DFT results

When the iridium aluminum silicide IrAlSi [Amm2] is calculated with r2SCAN meta-GGA, the cell volume V (Z = 6) is 260.5 Å³ and the volume per atom is 14.47 Å³. We ran r2SCAN meta-GGA on LiHf2Al9 intermetallic [P4/mmm] and found that its cell volume V is 197.8 Å³ and its number of atoms in the cell is 12. When CsCu2AuSe2 [C2/m] is calculated with DFT (PBE), the volume of the unit cell is 385.3 Å³ and the number of formula units Z is 2. We ran r2SCAN meta-GGA on Zr2N2O [I4/mmm] and found that its volume of the conventional unit cell is 178.0 Å³ and its number of atoms in the cell is 10.